{"formula": "rhombohedral scandium gold telluride ScAuTe2", "sg": "R-3m", "xc": "PBEsol", "bulk modulus [GPa]": 42}
{"formula": "RbAu3In4", "sg": "P4/mmm", "case": "(113) surface", "xc": "r²SCAN", "surface energy [J m-2]": 0.48}
{"formula": "cubic intermetallic Ta3Rh", "sg": "Fm-3m", "xc": "vdW-DF-cx", "heat of formation [eV per atom]": -0.22}
{"formula": "trigonal indium titanium sulfide InTiS2", "sg": "P3m1", "xc": "r2SCAN+rVV10", "orbital-resolved DOS at EF for In 5s (eV⁻¹ per In atom)": 0.12, "orbital-resolved DOS at EF for In 5p (eV⁻¹ per In atom)": 0.45, "orbital-resolved DOS at EF for Ti 3d (eV⁻¹ per Ti atom)": 1.19, "orbital-resolved DOS at EF for S 3p (eV⁻¹ per S atom)": 0.11}